Calculated properties

formula	symmetry	system	theory	result
rhombohedral Li₁₆Cu₅Ge₅Te₃	R3m	wavelength: 633, thickness: 10	r²SCAN	reflectance difference between polarizations at 633 nm 12 points; redness minus yellowness (a* − b*) 49
triclinic Hg₉Al₂Ge₄F₂₄	P1̄	wavelength: 633, thickness: 10	r²SCAN+D4	reflectance difference between polarizations at 633 nm 26 points
tetragonal KSr₃Ta₄O₁₂	P4/mmm	-	r²SCAN	reflectance difference between polarizations at 633 nm 3 points; ⟨ε_2^inter⟩ (λ = 800–2500 nm) 0.3; average C_abs/V of a small sphere in water (λ = 700–1350 nm) 55.8 μm² per μm³; average C_abs/V of a small sphere in water (λ = 400–700 nm) 9.3 μm² per μm³